Computed values

Q: What does r²SCAN give for YAlIrO6 (P-31c, No. 163)?
A: The minimum Al–O interatomic distance is 1.90 Å, the minimum Ir–O interatomic distance is 1.93 Å and the minimum Y–O interatomic distance is 2.29 Å.

Q: What does PBEsol on HSE06 bands+SOC give for electrons as charge carriers in Ga2Te5 (I4/m, No. 87) (remark: The mobility isn't shown to be converged with the carriers' mesh of wavevectors)?
A: The drift mobility along the a axis at room temperature is 280 cm2/V·s and the carrier drift mobility in the c direction at room temperature is 380 cm2/V·s.

Q: What does r²SCAN give for AlSnO(BO3) (Pnma)?
A: The c-axis hole effective mass is 0.84 m_0, the mh* along b is 1.3 m_0 and the effective mass of holes in the a direction is 2.1 m_0.

Q: What does HSE06 give for Mo2Al(10-11) surface (P-3m1, No. 164) (slab thickness = 6.6 Å)?
A: The density of states within about 0.2 eV of the Fermi energy is 0.379 states/eV per atom.

Q: What does r²SCAN give for Ca3ZnAl4O10 (Pca21, No. 29)?
A: The powder d_eff is 0.05 pm/V, the largest second-harmonic generation d coefficient for all-parallel polarisations is 0.08 pm/V and the Miller's rule coefficient Δ is 0.007 pm/V.

Task: estimate the r²SCAN result for Ca8NiN2 (C2/m, No. 12).
Answer: elastic stiffness C44 12.4 GPa, elastic stiffness C55 16.7 GPa, elastic stiffness C66 9.9 GPa, elastic stiffness C15 0.5 GPa, elastic stiffness C25 2.2 GPa and elastic stiffness C35 -2.4 GPa

Task: estimate the r²SCAN result for interstitial H at the Al0.25Ga0.75N/GaN(0001) interface (areal density 2.85 × 10¹⁴ cm⁻²).
Answer: E_seg (relative to bulk GaN) 0.00 eV, E_seg (relative to bulk Al0.25Ga0.75N) 0.02 eV, solute energy within Al0.25Ga0.75N referenced to that within GaN -0.02 eV and change in the band offsets of Al0.25Ga0.75N relative to GaN -0.08 eV

Task: estimate the r²SCAN result for La2ZnIn (P4/mmm, No. 123).
Answer: λ at the reflectance dip 650 nm and reflectance at the dip 56 %

Q: What does r²SCAN give for a neutral Sn vacancy in CoSn3 (I41/acd) (site 32g at 0.2 0.05 0.04, Sn-rich)?
A: The defect formation energy (no ionic relaxation) is 1.49 eV and the change in total magnetization is 0.0 Bohr magnetons.

Task: estimate the r²SCAN+SOC result for Al8C3N4 (R-3m, No. 166) (remark: The undoped crystal's own electrons and holes change the coefficient by 10 μV/K or more up to 10²¹ per cm³ at 300 K, up to 10²¹ at 600 K and up to 10²¹ at 900 K, and the second set's often at heavier doping and lower temperature too. Those values, of which some even have their sign reversed, hang on the overlap, and on giving electrons and holes the same relaxation time. r2SCAN can close a real gap. HSE06 gives these bands no gap).
Answer: intrinsic electron or hole concentration at room temperature 1.2e+21 cm⁻³, intrinsic electron or hole concentration at 600 K 1.2e+21 cm⁻³ and intrinsic electron or hole concentration at 900 K 1.2e+21 cm⁻³

Q: What does r²SCAN give for Sc5Co2Ni (I4/mcm, No. 140)?
A: The Sc 3d orbital occupancy per atom is 1.9, the DOS-weighted average of E − EF over occupied Sc 3d states is -1.63 eV, the Co 3d orbital occupancy per atom is 8.0, the DOS-weighted average of E − EF over occupied Co 3d states is -1.86 eV, the Ni 3d orbital occupancy per atom is 8.9 and the DOS-weighted average of E − EF over occupied Ni 3d states is -2.02 eV.

Task: estimate the r²SCAN result for Mg2Ir2Zn (P4/mbm, No. 127).
Answer: product of resistivity and electron mean free path along the least favourable axis 22.7 ×10⁻¹⁶ Ω m² and transport spin polarization 1 %